Computed values

When Ti3O (P-31c, no. 163) is calculated with r2SCAN+rVV10, the unit-cell volume (Z = 4) is 214.4 Å³.
We ran DFT (r2SCAN) on Zr4GeAs (P4/mcc, no. 124) and found that its unit cell volume (Z = 2) is 238.7 Å³.
We ran DFT (r2SCAN) on Sc4HfN5 (I4/mmm, no. 139) and found that its volume of the conventional unit cell is 227.8 Å³ and its number of formula units Z is 2.
When SrNi3CuZn (P-6m2) is calculated with DFT (r2SCAN), the volume of the conventional unit cell (Z = 1) is 89.52 Å³.
When PbBi2Se4 (Pnma, no. 62) is calculated with r2SCAN+rVV10, the unit cell volume is 799.1 Å³ and the number of atoms in the cell is 28.
We ran DFT (r2SCAN) on Cu2InAlSe4 (Fmm2, no. 42) and found that its cell volume is 735.9 Å³ and its number of atoms in the cell is 32.
When In2PbP2 (Cmcm, no. 63) is calculated with PET-OMat-S (machine-learned potential), the cell volume (20 atoms) is 516.4 Å³.
When Pb2YRuO6 (C2/m, no. 12) is calculated with DFT (r2SCAN), the volume of the conventional unit cell (20 atoms) is 277.8 Å³.
When RbScF2Br2 (P4/mmm, no. 123) is calculated with DFT (LDA), the unit cell volume (Z = 1) is 141.1 Å³.
We ran DFT (r2SCAN) on In2Ga2P3Sb (Amm2) and found that its conventional cell volume is 400.3 Å³, its number of formula units Z is 2 and its volume per atom is 25.02 Å³.
When Ca2RhAgN (P4/mmm, no. 123) is calculated with PET-OMat-S (machine-learned potential), the unit-cell volume (Z = 1) is 97.99 Å³.
We ran DFT (PBEsol) on Ag2CdZn3Ga2S8 (P1) and found that its unit cell volume is 331.6 Å³ and its number of formula units Z is 1.